Calculated properties

crystal & symmetry & system & theory & result \\
\hline
Al$_{2}$AsSb & P$\bar{4}$m2, tetragonal & -2.4% biaxial strain in the (001) plane & r²SCANh & calculated band gap 1.47 eV \\
BaPtBi & P-6m2 & - & r²SCAN+rVV10 & plasma frequency 3.85 eV; rms Fermi velocity 4.84 ×10⁵ m/s; resistivity times mean free path 19.4 ×10⁻¹⁶ Ω m²; lowest plasma frequency 0.73 eV; highest plasma frequency 4.68 eV; resistivity times mean free path along best axis 13.1 ×10⁻¹⁶ Ω m² \\